Na2ZnSnO4 (C2221) / PBEsol / volume of the conventional unit cell 479.4 Å³ / number of atoms in the cell 32 / volume per atom 14.98 Å³
silicon (Si) (I4/mcm) / r2SCAN / volume of the unit cell (16 atoms) 361.6 Å³
SrCaO4 (C2/m) / HSE06 / volume of the unit cell 167.2 Å³ / number of formula units Z 2
Cs2TlSb3 (P63/mmc) / PBEsol / volume of the unit cell (12 atoms) 442.6 Å³